Computed values

Calculations on Fr2RaU2O7 [I4/mmm] with HSE06 yield a sizes of the largest moments within atomic spheres (U) of 0.83 μB.
With r2SCAN, we obtain for PtSnSb [P2/m] a resistivity times mean free path along worst axis of 18.1 ×10⁻¹⁶ Ω m².
Calculations on MgLaPd₂Ge₂ [No. 164] with PBEsol (remark: without LO-TO splitting) yield a highest zone-center phonon of 277 cm-1.
Calculations on ZnGa₂Te₂Se₂ [No. 1] (at 600 K) with r2SCAN+rVV10 yield a lattice thermal conductivity within one 100 nm grain (a) of 1.8 W/(m K), a lattice thermal conductivity within one 100 nm grain (b) of 1.9 W/(m K) and a lattice thermal conductivity within one 100 nm grain (c) of 2.3 W/(m K).
With r2SCAN+U, we obtain for GdY₃Fe₄O₁₂ [No. 6] an energy above hull of 1 meV/atom and a density of 6.14 g/cm³.
Calculations on AuSc3N2 [P63/mmc] with r2SCAN yield an absorption of a small sphere in water (400 to 700 nm) of 24 μm²/μm³ and an absorption of a small sphere in water (700 to 1350 nm) of 7.5 μm²/μm³.
Calculations on LiTcF₆ [No. 225] with r2SCAN yield a density of states within about 0.2 eV of the Fermi level of 1.705 states/eV per atom.
Calculations on SrAg₂F₈ [No. 97] with r2SCAN yield a bulk modulus of 32 GPa.
Calculations on Fe2TiIn [P4/mmm] with r2SCAN yield a magnetic moment of 0.9 μB/atom.
With r2SCAN+rVV10 with HSE06 band edges, we obtain for the cubic LaMg(100)/TiO₂(100) [P4₂/mnm] interface (remark: this method failed a lab check: a barrier's change between two metals on one substrate) an electron barrier of 0.463 eV and a hole barrier of 2.91 eV.
With LDA, we obtain for Rb₂Zn₂H₄ClF [No. 139] a volume of 14 Å³/atom.
With r2SCAN+D3, we obtain for glassy Si₁₉As₇Te₂₅.₉Se₄₈.₁ (at.%) (remark: a learned potential made the glass) a formation energy of -0.173 eV/atom.
Calculations on Zr₇Rh₂Pt₂ [No. 44] with r2SCAN yield a volume of 21 Å³/atom.
Calculations on LaPd₂Al₂ [No. 139] with r2SCAN yield a quadrupole coupling size (Pd) of 15.8 MHz, a highest NQR line (Pd) of 4.74 MHz, a field gradient Vzz (Al) of 0.50 ×10²¹ V/m², a field gradient's asymmetry (Al) of 0.00, a quadrupole coupling size (Al) of 1.79 MHz and a highest NQR line (Al) of 0.536 MHz.
With r2SCAN+rVV10, we obtain for K₅OBrCl₂ [No. 71] a mean Bader basin volume (K) of 21.9 Å³, a mean Bader basin volume (O) of 19.1 Å³, a mean Bader basin volume (Br) of 51.4 Å³ and a mean Bader basin volume (Cl) of 39.5 Å³.
Calculations on La₈Ga₂Ge [No. 12] with r2SCAN yield a resistivity times mean free path along worst axis of 29.8 ×10⁻¹⁶ Ω m².
Calculations on TaMnB2 [Pnma] with r2SCAN yield a shear modulus of 181 GPa and a Young's modulus of 437 GPa.
With r2SCAN+rVV10, we obtain for C₁₆H₂₆Cl₂N₂O₁₆ [No. 2] an elastic constant (C11) of 25.9 GPa, an elastic constant (C12) of 14.3 GPa, an elastic constant (C13) of 16.9 GPa, an elastic constant (C22) of 53.2 GPa, an elastic constant (C23) of 18.1 GPa and an elastic constant (C33) of 24.1 GPa.
With r2SCAN, we obtain for β-Ga2O3 [C2/m] (at 300 K) a median free path (heat carriers) of 72 nm, a median speed (heat carriers) of 3.7 km/s and a median lifetime (heat carriers) of 18 ps.
Calculations on KYbO₂ [No. 194] with r2SCAN yield a mean Bader basin volume (K) of 18.1 Å³, a mean Bader basin volume (Yb) of 12.5 Å³ and a mean Bader basin volume (O) of 15.4 Å³.
Calculations on AgSe₂ [No. 58] with r2SCAN yield a unscreened plasma energy of free electrons of 4.55 eV, a least unscreened plasma energy over polarisations of 4.14 eV, a lowest plasmon of 16.23 eV, a sunlight absorbed by an opaque piece of 54 %, a daylight through a 10 nm film of 70 % and a width of hyperbolic range of 0.00 eV.
Calculations on B₇P₂As₃Sb₂ [No. 160] with r2SCAN (remark: doubtful) yield a lattice thermal conductivity along the c axis at 300 K of 47.15 W/(m K).
With r2SCAN, we obtain for Sr3In3SnGe2H3 [R3] a transverse speed of sound in a polycrystal of 2.438 km/s and an elastic Debye temperature of 282.5 K.
Calculations on Sc₃Rh₂Pt [No. 123] (-1% biaxial strain in the (001) plane) with PBEsol (remark: doubtful: the k-mesh, or the interpolation on it, may be too coarse) yield a volume of 16 Å³/atom.